DFT results

monoclinic N3 P1 Si1 (P2_1, #4) by r2SCAN -> out-of-plane hole effective mass (⊥ ab) 1.0 m_0, hole effective mass along b 2.4 m_0, hole effective mass along [100] 5.1 m_0
trigonal Nd1 O2 Pm1 S1 (P3m1, #156) by r2SCAN -> hole effective mass in the ab plane 0.98 m_0, effective hole mass along the crystallographic c axis 3.5 m_0
NiMn2Fe3(PO4)6 (P1) by r2SCAN+U -> hole effective mass at 12° from [011] 2.9 m_0, hole effective mass at 7° from [01−1] 8.2 m_0, hole effective mass at 11° from the normal to the bc plane 13 m_0
Cu2ZnGeSe2S2 (Fmm2) by r2SCAN -> hole effective mass along [100] 0.25 m_0, effective hole mass along the crystallographic c axis 0.87 m_0, hole effective mass along b 2.9 m_0
C9H8N2O6 (P-1) by r2SCAN+rVV10 -> mh* (10° from c) 4.3 m_0, hole effective mass at 14° from [110] 7.4 m_0
hexagonal K6 Mo1 P4 (P6_3mc, #186) by r2SCAN+rVV10 -> hole effective mass in the ab plane 3.2 m_0, effective hole mass along the crystallographic c axis 8.6 m_0
monoclinic Bi2 F2 O9 Rb2 Se3 (Cm, #8) by r2SCAN -> hole effective mass along b 1.7 m_0, effective hole mass along the crystallographic c axis 4.3 m_0, mh* (⊥ bc plane) 15 m_0
monoclinic Ce1 Cs3 Te6 U2 (C2/m, #12) by r2SCAN+rVV10 -> hole effective mass along [100] 8.0 m_0, hole effective mass along b 8.3 m_0
SrSn(AsO4)2 (P-3) by r2SCAN -> hole effective mass in the ab plane 4.8 m_0, effective hole mass along the crystallographic c axis 4.2 m_0
LiAgPuCl6 (P-31c) by r2SCAN+rVV10 -> hole effective mass in the ab plane 7.0 m_0, effective hole mass along the crystallographic c axis 4.1 m_0
CuMnGaS3 (Cm) by r2SCAN -> hole effective mass along b 0.48 m_0, mh* (3° from c) 3.4 m_0, hole effective mass at 3° from the normal to the bc plane 35 m_0
tetragonal rubidium tetrachlorocadmate (I4/mmm, #139) by r2SCAN+rVV10 -> hole effective mass in the ab plane 0.93 m_0, effective hole mass along the crystallographic c axis 27 m_0
trigonal Ag5 Mg1 O6 Sb1 (P-31c, #163) by r2SCAN -> hole effective mass in the ab plane 1.4 m_0, effective hole mass along the crystallographic c axis 1.0 m_0
InAsO4 (Cmcm) by r2SCAN -> hole effective mass along [100] 0.99 m_0, effective hole mass along the crystallographic c axis 3.0 m_0, hole effective mass along b 4.7 m_0
trigonal Al2 Mg2 Se5 (P-3m1, #164) by r2SCAN+rVV10 -> hole effective mass in the ab plane 1.2 m_0
monoclinic Hf1 Li2 S3 (C2/m, #12) by r2SCAN -> hole effective mass along b 0.77 m_0, hole effective mass along [100] 0.80 m_0, out-of-plane hole effective mass (⊥ ab) 1.1 m_0